r²SCAN+SOC gives LaPtSb (space group F-43m) a spin-orbit split-off energy of 0.62 eV, an energy separation of the spin-split valence bands of 8 meV and a SOC-induced conduction-band spin splitting of 0.00 meV.
r²SCAN+SOC gives CdInSbTe (space group R3m, #160) a spin-orbit split-off energy of 0.70 eV, an energy separation of the spin-split valence bands of 0.00 meV, a SOC-induced conduction-band spin splitting of 7 meV and a conduction-band spin-splitting coefficient α of 0.92 eV Å.
r²SCAN+SOC gives CuIn5Se8 (space group C2, #5) a spin-orbit split-off energy of 0.10 eV, an energy separation of the spin-split valence bands of 0.00 meV, a valence-band spin-splitting constant of 0.08 eV Å, a SOC-induced conduction-band spin splitting of 0.00 meV and a conduction-band spin-splitting coefficient α of 0.08 eV Å.
r²SCAN+SOC predicts that Ag2MgSnTe4 (space group I-4, #82) has a spin-orbit split-off energy of 0.63 eV, an energy separation of the spin-split valence bands of 2 meV, a valence-band spin-splitting constant of 0.17 eV Å, a SOC-induced conduction-band spin splitting of 0.00 meV and a conduction-band spin-splitting coefficient α of 0.09 eV Å.
r²SCAN+SOC gives HfSe2 (space group R-3m, #166) a spin-orbit split-off energy of 0.53 eV, an energy separation of the spin-split valence bands of 0.00 meV, a valence-band spin-splitting constant of 0.00 eV Å, a SOC-induced conduction-band spin splitting of 0.00 meV and a conduction-band spin-splitting coefficient α of 0.00 eV Å.
r²SCAN+SOC predicts that CaMoO6Sr2 (space group Fm-3m, #225) has a spin-orbit split-off energy of 0.018 eV, an energy separation of the spin-split valence bands of 0.00 meV, a valence-band spin-splitting constant of 0.00 eV Å, a SOC-induced conduction-band spin splitting of 0.00 meV and a conduction-band spin-splitting coefficient α of 0.00 eV Å.
r²SCAN+SOC predicts that AuIn5Te8 (space group P-42m, #111) has a spin-orbit split-off energy of 0.45 eV, an energy separation of the spin-split valence bands of 0.00 meV, a valence-band spin-splitting constant of 0.14 eV Å, a SOC-induced conduction-band spin splitting of 0.00 meV and a conduction-band spin-splitting coefficient α of 0.37 eV Å.
r²SCAN+SOC predicts that Sc2SeS2 (space group Immm) has a spin-orbit split-off energy of 0.22 eV, an energy separation of the spin-split valence bands of 0.00 meV, a valence-band spin-splitting constant of 0.00 eV Å, a SOC-induced conduction-band spin splitting of 0.00 meV and a conduction-band spin-splitting coefficient α of 0.00 eV Å.
r²SCAN+SOC predicts that LiAuGa2Se4 (space group I-4) has a spin-orbit split-off energy of 0.10 eV, an energy separation of the spin-split valence bands of 6 meV, a valence-band spin-splitting constant of 0.18 eV Å, a SOC-induced conduction-band spin splitting of 0.00 meV and a conduction-band spin-splitting coefficient α of 0.26 eV Å.
r²SCAN+SOC predicts that ZnGaAlTeSe3 (space group P1) has a spin-orbit split-off energy of 0.51 eV, an energy separation of the spin-split valence bands of 0.00 meV, a valence-band spin-splitting constant of 0.08 eV Å, a SOC-induced conduction-band spin splitting of 0.00 meV and a conduction-band spin-splitting coefficient α of 0.14 eV Å.
r²SCAN+SOC predicts that CdGa2SSe3 (space group P1, #1) has a spin-orbit split-off energy of 0.32 eV, an energy separation of the spin-split valence bands of 0.00 meV, a valence-band spin-splitting constant of 0.06 eV Å, a SOC-induced conduction-band spin splitting of 0.00 meV and a conduction-band spin-splitting coefficient α of 0.11 eV Å.
r²SCAN+SOC gives cubic double perovskite MgO6Sr2Te a spin-orbit split-off energy of 0.018 eV, an energy separation of the spin-split valence bands of 0.00 meV, a valence-band spin-splitting constant of 0.00 eV Å, a SOC-induced conduction-band spin splitting of 0.00 meV and a conduction-band spin-splitting coefficient α of 0.00 eV Å.